[r²SCAN] CaCoRuSi2 (space group I-4m2, tetragonal): mean atoms-in-molecules (AIM) charge on Ca = 1.40 e, mean atoms-in-molecules (AIM) charge on Co = -0.42 e, mean atoms-in-molecules (AIM) charge on Ru = -1.34 e, mean atoms-in-molecules (AIM) charge on Si = 0.18 e
[r2SCAN+rVV10] C6H5AgN2O2S (space group P21/c, monoclinic): closest C–H contact distance = 1.08 Å, closest C–O contact distance = 1.24 Å, closest C–N contact distance = 1.33 Å, closest C–S contact distance = 1.76 Å, closest Ag–N contact distance = 2.24 Å
[r2SCAN+rVV10] amorphous Zn55Si30Ga15 oxide (remark: a learned potential made the glass): mass density (ρ) = 4.31 g/cm³
[r2SCAN+rVV10] SrAs2S4 (space group P1, triclinic): shear modulus = 9.8 GPa, E = 26.1 GPa, ν = 0.33, calculated density = 3.41 g/cm³, bulk modulus = 24.5 GPa, universal elastic anisotropy index = 5.4
[PET-OMAD-S (machine-learned potential)] Cd5Hg2Te7 (space group Cm, monoclinic), selenium at the tellurium position (Se_Te) (site 3 of 7), substitution level 1/21: energy of substitution = -0.23 eV
[r²SCAN] CdTe (space group F-43m, cubic), interstitial magnesium (Mg_i) diffusion, zinc-blende, +2 charge state: migration barrier for 3D diffusion = 0.60 eV
[r2SCAN+rVV10] Mn3FeGe2 (space group Amm2, orthorhombic): heat of formation = -0.11 eV/atom
[PBEsol] Ca4PBiBrCl (space group P2/m): compression modulus = 31 GPa
[r²SCAN] LiSrLuS3 (space group C2/m): b-axis electron effective mass = 0.28 mₑ, electron effective mass along the c axis = 0.39 mₑ, conduction-band effective mass along the bc-plane normal = 0.91 mₑ
[r2SCAN+rVV10 with HSE06 band edges] AgBr(110) (Fm-3m)/BAs(110) (F-43m) heterojunction: VBO (AgBr − BAs) = -1.29 eV, CBO (AgBr − BAs) = -1.10 eV
[r²SCAN] Ba3YSb2O9 (space group P-3m1, trigonal): Drude plasma energy ħΩ_p = 2.12 eV, v_F,rms = 5.18 ×10⁵ m/s, ρλ = 60.9 ×10⁻¹⁶ Ω m², smallest intraband plasma frequency = 0.55 eV, largest principal value of ω_p = 2.57 eV, product of resistivity and electron mean free path along the most favourable axis = 42.1 ×10⁻¹⁶ Ω m²
[Meep, on r2SCAN+U with the gap of HSE06] NbV3O8 (space group Cm, monoclinic): polarization extinction ratio (PER) of the wire grid at 248 nm = 12.0 dB, transmission of the wire grid at 248 nm = 66 %
[MACE-MPA-0 (machine-learned potential)] Mg2SnSe4 (space group Cmc21, orthorhombic): cell volume per atom = 24.4 Å^3/atom
[PBEsol] Ni5In (space group Cmmm), spins ferromagnetic: magnetization M = 0.20 Bohr magnetons per atom
[GLLB-SC] Sc2S2Se (space group Immm, orthorhombic), sheared by +4.5% between the [001] and [100] axes: theoretical direct band gap = 3.037 eV
[r²SCAN] Si3As4 (space group P-43m), at 300 K: phonon frequency below which 50% of the heat is carried for a grain size of 100 nm = 87 1/cm, phonon frequency below which 90% of the heat is carried for a grain size of 100 nm = 180 1/cm
[r²SCAN] Hf2TiNbN4 (space group R-3m, rhombohedral): cell volume per atom = 10.9 Å^3/atom
[r²SCAN] DyMnAl (space group Imma, orthorhombic): average vacancy-set energy = 1.97 eV
[r²SCAN] Rh3Al5 (space group Cmmm): unscreened intraband plasma energy = 4.81 eV, lowest bare plasma energy over all polarisations = 4.01 eV, lowest plasmon frequency = 19.52 eV, fraction of incident sunlight absorbed by an opaque specimen = 46 %, daylight transmission at 10 nm thickness = 31 %, energy width ΔE of the hyperbolic window = 0.00 eV
[isotropic Eliashberg theory in r2SCAN] ordered TiGe0.25Si0.75 (space group P21/m, monoclinic): isotropic Migdal–Eliashberg critical temperature = 0.0 K
[HSE06] BaHgCdBr6 (space group P312): theoretical direct gap E_g^dir = 3.49 eV, bandgap calculated with spin–orbit coupling (SOC) = 3.24 eV, theoretical smallest same-k valence-to-conduction gap with SOC = 3.39 eV
[Stillinger-Weber (force field)] ordered ZnSe0.5S0.5 (space group P3m1, trigonal), (2+2) SL: cell volume per atom = 21.3 Å^3/atom
[r2SCAN+rVV10] HgI3 (space group C2, monoclinic): ΔE(VB1–VB2) = 0.20 eV
[r²SCAN] Ag4AlSn (space group P4/mmm, tetragonal): 4d-projected electron count per Ag site in the occupied bands = 9.8, DOS-weighted average of E − E_F over occupied Ag 4d states = -5.43 eV, 3p-projected electron count per Al site in the occupied bands = 2.6, DOS-weighted average of E − E_F over occupied Al 3p states = -4.13 eV, 5s-projected electron count per Sn site in the occupied bands = 1.6, DOS-weighted average of E − E_F over occupied Sn 5s states = -7.04 eV